Calculations on RuAgCl6 (R-3) with r2SCAN meta-GGA yield an energy above hull of 0.0 meV/atom, a cohesive energy of 2.78 eV/atom and a density of 3.76 g/cm³.
Calculations on C28H34N4O2 (P-1) with r2SCAN+rVV10 yield an energy above hull of 137 meV/atom, a cohesive energy of 4.84 eV/atom and a density of 1.36 g/cm³.
Calculations on Cs4WF10 (I4) with r2SCAN meta-GGA yield an energy above hull of 0.0 meV/atom, a cohesive energy of 4.27 eV/atom, a density of 4.33 g/cm³ and a formation energy with spin-orbit coupling of -2.971 eV/atom.
Calculations on ULiBr2Cl4 (C2) with r2SCAN+rVV10 yield an energy above hull of 12 meV/atom, a cohesive energy of 3.84 eV/atom, a density of 4.10 g/cm³ and a formation energy with spin-orbit coupling of -1.872 eV/atom.